Calculated properties

Calculations on amorphous Ge41Si25Se29S5 with r2SCAN+rVV10 (remark: a learned potential made the glass) yield a material density of 4.13 g/cm3.
Calculations on MgIn3Sn3 (R-3) with r2SCAN yield a D<sub>calc</sub> of 6.65 g/cm3.
Calculations on Ca1 O6 Zn5 (P3m1) with r2SCAN yield a D<sub>calc</sub> of 5.031 g/cm3, a mean nearest-neighbor separation of 1.989 Å, an a-axis length of 3.317 Å, a lattice parameter c of 16.04 Å and an average distance from the Ca site to its 4 nearest neighbors of 2.169 Å.
When H1 Ni1 O2 (β) is measured, the density is 4.62 g/cm³ (powder, X-ray diffraction). Calculations on H1 Ni1 O2 (Cm) with r2SCAN+U yield a D<sub>calc</sub> of 4.64 g/cm3.
Calculations on O13 Sr2 Ti6 (C2/m) with r2SCAN yield a D<sub>calc</sub> of 4.33 g/cm3, a signed distance to the hull of all other phases (positive above) of 8 meV/atom and a cohesive energy E<sub>c</sub> of 6.62 eV atom⁻¹.
Calculations on amorphous Fe<sub>60</sub>Nb<sub>15</sub>B<sub>25</sub> with r2SCAN (remark: a learned potential made the glass) yield a material density of 7.49 g/cm3.
With r2SCAN, we obtain for Bi1 K1 Nb2 O6 (P4mm) a D<sub>calc</sub> of 6.543 g/cm3, a mean nearest-neighbor separation of 2.134 Å, an a-axis length of 5.795 Å, a lattice parameter c of 4.005 Å and an average distance from the Nb site to its 5 nearest neighbors of 2.032 Å.
With optB86b-vdW, we obtain for TeSe (P1) a D<sub>calc</sub> of 5.94 g/cm3 and a signed distance to the hull of all other phases (positive above) of 5 meV/atom.
Calculations on Zr2SnN (P63/mmc) with r2SCAN yield a D<sub>calc</sub> of 7.56 g/cm3, a signed distance to the hull of all other phases (positive above) of 54 meV/atom, a cohesive energy E<sub>c</sub> of 6.08 eV atom⁻¹ and a density of states at the Fermi level of 0.42 per eV per atom.
With r2SCAN+rVV10, we obtain for amorphous 59.4SnO<sub>2</sub>·25HfO<sub>2</sub>·11.5ZnO·4.2Ga<sub>2</sub>O<sub>3</sub> (remark: a learned potential made the glass) a material density of 7.106 g/cm3, an E of 128 GPa, an average coordination number of the cations of 5.76, a mean bond length of 2.063 Å and a ΔE<sub>f</sub> of -2.24 eV atom⁻¹.